Calculated properties

formula & space group & system & theory & linear specific heat coefficient γ [mJ/(mol K²)] \\
\hline
tetragonal lanthanum cobalt tin nitride (LaCoSnN) & P4/nmm & - & PBEsol+DMFT & 12.004 \\
ZrV4W & F-43m & at 9 GPa & PBEsol+DMFT & 29.712 \\